Calculated properties

Compound, Symmetry, Case, Theory, Remark, Result
BaCaAl4O8, Pm, -0.75% biaxial strain in the (100) plane, EV93, -, median energy of optical transitions 11.81 eV
ZrTa2O6, Pbcn, -, hybrid DFT (HSE06), -, V/N 12 Å3/atom
TiW, Pmmn, "(001) surface, ending in Ti over Ti and, on the other side, ending in TiW over W", DFT (r2SCAN), -, averaged surface energy E_surf 2.49 J m⁻²; mean tensile surface stress τ (in-plane average) 2.0 N/m
Ca(N3)2, #70, "point defect C_N, on the 16g position, fractional coordinates 0.12, 0.12, 0.5", r²SCAN with HSE06 band edges, further charges may be stable, "ZPL (e⁻ capture at q = 0) 2.39 eV; Franck–Condon shift for electron capture at charge 0 0.91 eV; mean phonon energy ħω for electron capture at q = 0 48 meV; lower limit on the Huang–Rhys factor for electron capture by a center of charge 0 18.7; classical nonradiative multiphonon (NMP) barrier for electron capture in charge state 0 0.61 eV; free-to-bound emission peak (radiative electron capture, initial q = 0) 1.48 eV"
Pd3Hf deposited on a-HfO2, -, -, DFT (r2SCAN), a learned potential made the glass; this method failed a lab check: effective work function on HfO₂, effective work function 4.14 eV
Rh3PdZn4, #123, -, DFT (r2SCAN), -, unscreened Drude plasma frequency ħω_p 5.97 eV; minimum unscreened plasma energy over polarizations 5.19 eV; position of the lowest plasmon resonance 19.08 eV; −ε′/ε″ (633 nm) 0.15; total solar absorptance of an opaque surface 37 %; T_lum (film thickness 10 nm) 28 %
Ca4GeN4, #14, -, r²SCAN + SOC, -, magnitude of the valence-band spin splitting 0.00 meV; coefficient α of the SOC-induced valence-band spin splitting 0.00 eV Å; spin splitting of the conduction band 0.00 meV; conduction-band spin-splitting constant α 0.00 eV Å
MgV3(P2O7)2, #14, -, r²SCAN+U, -, average QTAIM charge of Mg 1.81 e; average QTAIM charge of V 1.58 e; average QTAIM charge of P 3.88 e; average QTAIM charge of O -1.58 e